Calculated properties

| formula | space group | method | electronic density of states at the Fermi level N(EF) [per eV per atom] |
|---|---|---|---|
| Mo3NiPtN | P213 | r2SCAN | 0.28 |
| monoclinic CoGe | - | r2SCAN | 0.48 |
| monoclinic NaAg2TcBr8 | P2/m | r²SCAN+rVV10 | 0.26 |
| orthorhombic EuZnSn | Pnma | r2SCAN | 0.30 |
| orthorhombic Ti2Ge3 | Cmce | r2SCAN | 0.43 |
| orthorhombic Sr2Rh2ZnIn | Ibam | r2SCAN | 0.39 |
| hexagonal YRh6Si4 | P-6m2 | r2SCAN | 0.33 |
| orthorhombic Au2CuSi | Imm2 | r2SCAN | 0.26 |
| hexagonal Fe3InGe2 | P6/mmm | r2SCAN | 0.35 |
| orthorhombic CuBi | Pmma | r²SCAN+rVV10 | 0.29 |
| orthorhombic Ba2CrN3 | Cmcm | r2SCAN | 0.31 |
| monoclinic Y3Ag2Al4 | C2/m | r2SCAN | 0.49 |
| orthorhombic HfZrNi | Fmmm | r2SCAN | 0.76 |
| monoclinic Mg4In7Bi | C2/m | r2SCAN | 0.37 |
| Ti3Rh2Cu | P4/mmm | r2SCAN | 0.76 |
| orthorhombic La4AgAuN | Cmcm | r2SCAN | 0.94 |